When La2Sc2Bi2P (I4/mmm) is calculated with r2SCAN+rVV10, the electronic DOS at the Fermi energy is 0.79 per eV per atom.
When cubic AgCo4Hf (F-43m) is calculated with r2SCAN meta-GGA, the electronic DOS at the Fermi energy is 1.01 per eV per atom.
When monoclinic Ir6Ru2Ni (C2/m) is calculated with r2SCAN meta-GGA, the electronic DOS at the Fermi energy is 0.87 per eV per atom.
We ran r2SCAN meta-GGA on tetragonal In2Ni9Nd (P4/mbm) and found that its electronic DOS at the Fermi energy is 0.77 per eV per atom.
We ran r2SCAN meta-GGA on monoclinic Al2Zn3Ag8 (C2/m) and found that its electronic DOS at the Fermi energy is 0.27 per eV per atom.
When monoclinic Mn2Ti6Hf (C2/m) is calculated with r2SCAN meta-GGA, the electronic DOS at the Fermi energy is 0.86 per eV per atom.
We ran r2SCAN meta-GGA on La2IrSn8 (P4/mmm) and found that its electronic DOS at the Fermi energy is 0.30 per eV per atom.
We ran r2SCAN+rVV10 on tetragonal Hg4MgSe5 (I-4m2) and found that its electronic DOS at the Fermi energy is 0.002 per eV per atom.
We ran r2SCAN meta-GGA on Zr3Ti2 (C2/c) and found that its electronic DOS at the Fermi energy is 0.85 per eV per atom.
We ran r2SCAN meta-GGA on orthorhombic Rh2Sc3Y (Pmc21) and found that its electronic DOS at the Fermi energy is 0.93 per eV per atom.
We ran r2SCAN meta-GGA on monoclinic Mo2ScYC3 (Cm) and found that its electronic DOS at the Fermi energy is 0.32 per eV per atom.
When tetragonal Al7CuSr2 (P-4m2) is calculated with r2SCAN meta-GGA, the electronic DOS at the Fermi energy is 0.26 per eV per atom.